First-principles data

| formula | symmetry | method | result |
|---|---|---|---|
| Li4Ti2PbSiO10 | #115 | SevenNet-l3i5 (machine-learned potential) | unit-cell volume (Z = 1) 210.2 Å³; volume per atom 11.68 Å³ |
| Mn2B | I4/mcm | HSEsol | cell volume V (12 atoms) 98.31 Å³ |
| In4BAs5 | Imm2 | SevenNet-l3i5 (machine-learned potential) | cell volume V 519.5 Å³; number of atoms in the cell 20 |
| LaMnC | #129 | r2SCAN+rVV10 | unit cell volume (6 atoms) 104.4 Å³; volume per atom 17.40 Å³ |
| PuOs4P12 | Im-3 | r²SCAN | volume of the conventional unit cell (34 atoms) 528.0 Å³ |
| ZrOsIrAl | #216 | WC | unit cell volume (16 atoms) 247.8 Å³ |
| Ti4Al2CN | #164 | PET-MAD-S 1.6 (machine-learned potential) | unit-cell volume (Z = 1) 108.2 Å³; volume per atom 13.53 Å³ |
| Al2BNAs2 | #8 | PET-OMAD-S (machine-learned potential) | cell volume V (Z = 2) 181.6 Å³ |
| CaPu2Br6 | #12 | r2SCAN+rVV10 | cell volume 576.5 Å³; number of atoms in the cell 18 |
| PbSnGe2Te4 | #160 | r2SCAN+rVV10 | unit cell volume (hexagonal axes) 720.0 Å³; number of atoms in the cell 24 |
| CdTiAlGa | #25 | MACE-MPA-0 (machine-learned potential) | unit-cell volume 134.9 Å³; number of formula units Z 2 |
| TiAlN2 | #166 | MACE-MPA-0 (machine-learned potential) | volume of the unit cell (hexagonal axes) 109.1 Å³; number of atoms in the cell 12 |
| CuPtAgAl | #216 | HSE06 | cell volume V 236.6 Å³; number of formula units Z 4 |
| K4CoSb2 | C2221 | PBE | unit-cell volume (Z = 4) 1098 Å³ |
| AlB2-type MnB2 | #191 | r²SCAN | unit-cell volume (Z = 1) 23.61 Å³ |
| CaMgSi | #62 | revTPSS | volume of the unit cell (Z = 4) 272.2 Å³ |